Calculated properties

At the r2SCAN meta-GGA level, YbCuAs [P63/mmc] shows a magnetic moment of 0.00 μB/formula unit.

According to HSE06+D3, nitrosyl bromide [Pnma] has a magnetic moment of 0.00 μB/formula unit.

At the N12 level, Fe2Pt2PdMn2Ni [C2/m] (remark: another spin order may be lower) shows a magnetic moment of 14.61 μB/formula unit.

At the r²SCAN+rVV10 level, Ba3SiO [Pnma] shows a magnetic moment of 0.00 μB/formula unit.

At the r²SCAN+rVV10 level, Pt3Te5Se [P31m] shows a magnetic moment of 0.00 μB/formula unit.

According to r2SCAN meta-GGA, Au3In [I4/mmm] has a magnetic moment of 0.00 μB/formula unit.

According to DFT (PBE), TiCoGe [P-62m] has a magnetic moment of 0.00 μB/formula unit.

At the PBE+U level, Gd2Ni17Si9 [Fmmm] (remark: another spin order may be lower) shows a magnetic moment of 14.31 μB/formula unit.